With PBEsol, we obtain for Ti5Pb [Cmmm] a cell volume V (Z = 2) of 211.4 Å³.
Calculations on C14 Laves phase Fe2Nb [P63/mmc] with RPBE yield a cell volume V (12 atoms) of 161.6 Å³.
With r2SCAN, we obtain for AgPdLu2 [P4/mmm] a cell volume V of 84.15 Å³ and a number of formula units Z of 1.
Calculations on Fe3Rh4Ge [P4/mmm] with r2SCAN yield a cell volume V (Z = 1) of 106.6 Å³.
With PBEsol, we obtain for AlB2-type CaSi2 [P6/mmm] a cell volume V (3 atoms) of 59.75 Å³.
With HSE06, we obtain for Mo4ZrNb [F-43m] a cell volume V of 418.5 Å³, a number of atoms in the cell of 24 and a volume per atom of 17.44 Å³.
Calculations on zinc-blende InSb with LAK yield a cell volume V of 300.2 Å³, a number of atoms in the cell of 8 and a volume per atom of 37.52 Å³.
Calculations on β-brass (CuZn) [Pm-3m] with r2SCAN yield a cell volume V of 24.86 Å³ and a number of atoms in the cell of 2.